Calculated properties

[LAK] YLuAl2O6 in R3 (remark: doubtful: it includes the strain energy of another functional's geometry): formation energy per atom = -3.42 eV atom⁻¹
[DFT-PBEsol] L12 Pt3Cu in Pm-3m: bulk resistivity at room temperature = 7.9 μΩ-cm
[DFT-r2SCAN] HfCoSn in F-43m: formation energy per atom = -0.35 eV atom⁻¹
[LDA+SOC] CsCl-type LuHg: average DOS within approximately ±0.2 eV of the Fermi level = 0.785 states/eV per atom, average band velocity magnitude at EF = 4.505 10⁵ m/s
[DFT-PBEsol] CrFeSb2 in P-3m1: average DOS within approximately ±0.2 eV of the Fermi level = 0.785 states/eV per atom, average band velocity magnitude at EF = 3.085 10⁵ m/s, spin polarisation near the Fermi level = 53.76 %, maximum local spin moment = 2.624 μB
[r²SCAN+rVV10] CdZn(OH)4 in P-3m1: electron density-of-states effective mass = 0.35 mₑ, effective electron mass mn* in the direction of lowest mass = 0.31 mₑ, m*e along the heaviest axis = 0.46 mₑ, vertical energy gap from the conduction band edge to the next band up = 2.80 eV, valence-band DOS effective mass = 4.91 mₑ, smallest principal effective mass of holes = 1.06 mₑ
[DFT-r2SCAN] (100)-oriented D022 VAl3 surface, 3.8-Å-thick slab: workfunction = 4.52 eV
[DFT-r2SCAN] Hf6Cu8Be15 in Fm-3m: mass density = 8.49 g/cm³, formation energy with respect to competing phases = -58 meV atom⁻¹, energy of cohesion = 4.64 eV atom⁻¹, density of states at the Fermi level = 0.30 per eV per atom
[r²SCAN with spin-orbit coupling] Rb4BiSnI3 in R3m: valence-band-edge spin splitting calculated with r²SCAN = 86 meV, spin splitting at the bottom of the conduction band with the r2SCAN meta-GGA = 16 meV, αR (CBM, r2SCAN) = 1.07 eV Å, single-axis share of the spin texture at the conduction band minimum in r²SCAN = 50 %, r2SCAN overall share of conduction-band-edge spins along a single axis = 50 %
[PBEsol] Ru: the Ru(0001) surface with 1 O and 2 H added, structure d02ab1: energy difference ΔE with respect to the starting configuration = 0.42 eV
[r²SCAN] 10^18.65 cm⁻³ Be-doped BAs from growth at 900 °C and anion share 0.24: log10 of the free hole concentration p in cm⁻³ = 18.65, acceptor energy level = 0.0464 eV, common logarithm of the solubility per cubic centimeter = 19.52, dopant chemical potential relative to saturation = -0.399 eV
[DFT-r2SCAN] Ir3S8 in R-3: largest site-resolved magnetic moment = 0.22 μB, μ0M = 0.00 T, FM stabilisation energy against the most favourable competing order = -17 meV per magnetic atom
[r²SCAN+rVV10] SrCoGe in P4/nmm: magnetization M = 0.00 μB per atom
[r²SCAN+rVV10] RbAgSe in Pnma: static relative permittivity = 5.6
[DFT-r2SCAN] MgHPO4 in P2_1: r2SCAN-calculated ε_inf = 2.56
[DFT-HSE06] KMn4As3 in P4/mmm: theoretical E_gap = 1.21 eV
[DFT-PBE] MgTi8H7 in P-3m1: theoretical E_gap = 0.00 eV
[DFT-r2SCAN] YBO3 in Cmcm: formation energy per atom = -3.31 eV atom⁻¹
[DFT-r2SCAN] ZrVSb in I4/mmm: magnetization M = 0.00 μB per atom
[DFT-PBE] Na3CO2I3 in R-3c: mass density = 2.44 g/cm³, formation energy with respect to competing phases = 45 meV atom⁻¹, energy of cohesion = 3.62 eV atom⁻¹
[AM05] 3R-CaGe2 in R-3m: average DOS within approximately ±0.2 eV of the Fermi level = 0.181 states/eV per atom, average band velocity magnitude at EF = 4.561 10⁵ m/s
[r²SCAN+rVV10] AuZrTe5 in Cmcm: spin polarization P of the electric current (P < 0 for minority spin) = 0.0 %, √⟨v_F²⟩ = 6.76 10⁵ m/s, lowest plasma frequency ωp along any direction = 0.37 eV, ρλ product = 41.5 10⁻¹⁶ Ω m², resistivity × electron MFP, best axis = 18.6 10⁻¹⁶ Ω m², highest plasma frequency ωp in any direction = 4.51 eV
[DFT-PBEsol] corundum-type In2O3 (remark: doubtful): static relative permittivity = 12.9
[r²SCAN+rVV10] Ca3GeSe4 in Pmn2_1: electron density-of-states effective mass = 1.38 mₑ, effective electron mass mn* in the direction of lowest mass = 0.22 mₑ, vertical energy gap from the conduction band edge to the next band up = 0.41 eV, valence-band DOS effective mass = 1.38 mₑ, smallest principal effective mass of holes = 0.27 mₑ, splitting between the top two valence bands at the VBM = 0.54 eV
[DFT-r2SCAN] sulvanite-type Cu3NbS4: magnetization M = 0.00 μB per atom
[DFT-PBEsol] Ga2AlNP2 in Imm2: longitudinal sound velocity vl (polycrystalline) = 6.805 km s⁻¹, transverse wave speed cT in a polycrystalline solid = 3.850 km s⁻¹, Debye characteristic temperature from elastic data = 499.8 K
[DFT-r2SCAN] Ir2SbAsTe2 in P2_1: incompressibility = 140 GPa
[DFT-PBE] Ta2C in Pnnm, spin polarisation off: mass density = 14.87 g/cm³, energy of cohesion = 8.62 eV atom⁻¹, density of states at the Fermi level = 0.27 per eV per atom; vs lab value: Ta2C (hexagonal): cohesive energy 8.58 eV per atom (atomization energy from thermochemical data at 298 K); TaC0.50 (alloy, β (hexagonal Ta2C)): density 15.05 g/cm³
[DFT-HSE06] Na2Sr2PbO5 in Cm: theoretical E_gap = 2.70 eV
[r²SCAN+rVV10] PbMgSe2 in P3m1: minimum optical vibrational frequency = 46 1/cm, maximum zone-center phonon frequency with LO-TO splitting = 329 1/cm, total hyperbolic bandwidth = 123 1/cm
[DFT-PBEsol] ordered In0.5Ga0.5P in P3m1: cell length a = 3.984 angstrom, lattice parameter c = 6.591 angstrom, mass density = 4.517 g/cm³, mean nearest-neighbour (NN) spacing = 2.405 angstrom, shortest Ga–X distance (X in the first shell) = 2.357 angstrom, maximum distance from Ga to its first-shell neighbors = 2.415 angstrom
[r²SCAN+rVV10] CsTiBr3 in P63/mmc: mass density = 4.47 g/cm³, formation energy with respect to competing phases = -50 meV atom⁻¹, energy of cohesion = 3.74 eV atom⁻¹